First-principles data

PBEsol predicts that TaVSi2 (R-3m) has a unit cell volume (hexagonal axes) of 183.7 Å³ and a number of formula units Z of 3.

PBEsol gives collapsed tetragonal LaFe$_{2}$As$_{2}$ a unit cell volume of 166.7 Å³ and a number of formula units Z of 2.

PET-OMat-S (machine-learned potential) predicts that monoclinic NiFe (C2/m, monoclinic) has a unit cell volume (Z = 4) of 90.03 Å³.

r2SCAN predicts that Y6Ag5Al (Cmmm) has a unit cell volume of 573.1 Å³ and a number of atoms in the cell of 24.